Computed values

Q: What does r²SCAN+rVV10 give for Ag6ThBr12 in R-3?
A: The conventional cell volume (hexagonal axes, 57 atoms) is 1642 Å³.

Q: What does HISS give for Tl2CuAgS4 in I-42m?
A: The cell volume V is 376.2 Å³, the number of formula units Z is 2 and the volume per atom is 23.51 Å³.

Task: estimate the DFT (r2SCAN) result for Al8Fe9Gd2 in R-3m.
Answer: unit cell volume (hexagonal axes) 837.9 Å³, number of formula units Z 3 and volume per atom 14.70 Å³

Task: estimate the r²SCANh result for MgCd2ZnSe4 in I-4.
Answer: cell volume 423.4 Å³ and number of formula units Z 2

Q: What does OFR2 give for Al6W2Ti in C222?
A: The cell volume V (Z = 2) is 278.2 Å³ and the volume per atom is 15.46 Å³.

Task: estimate the DFT (r2SCAN) result for Sn4Fe3 in C2/m.
Answer: cell volume 266.7 Å³ and number of formula units Z 2

Q: What does hybrid DFT (HSE06) give for In4V2Hf in I4/mmm?
A: The unit-cell volume is 268.0 Å³, the number of formula units Z is 2 and the volume per atom is 19.14 Å³.

Q: What does DFT (r2SCAN) give for AuRbF2 in I4/mcm?
A: The volume of the conventional unit cell is 322.2 Å³, the number of atoms in the cell is 16 and the volume per atom is 20.14 Å³.

Q: What does hybrid DFT (HSE06) give for LuHfVB6 in Pbam?
A: The unit cell volume (36 atoms) is 347.0 Å³ and the volume per atom is 9.640 Å³.

Task: estimate the hybrid DFT (HSE06) result for Ir3EuB2 in P6/mmm.
Answer: cell volume 80.78 Å³, number of atoms in the cell 6 and volume per atom 13.46 Å³

Task: estimate the SevenNet-0 (machine-learned potential) result for Rb3La3S3Te2Se in Cm.
Answer: volume of the conventional unit cell 846.2 Å³ and number of formula units Z 2

Task: estimate the DFT (PBEsol) result for HZO in Pban.
Answer: unit cell volume 131.3 Å³ and number of atoms in the cell 12